First-principles data

When CaYAuTe3 (space group P21/m) is calculated with r2SCAN+rVV10, the me* (DOS) is 0.59 m_0, the Nc at 300 K is 1.1e+19 cm⁻³, the ΔE to next CB is 0.26 eV, the effective mass of holes is 0.34 m_0, the valence-band density-of-states effective mass is 0.63 m_0 and the effective density of states for holes at T = 300 K is 1.3e+19 cm⁻³.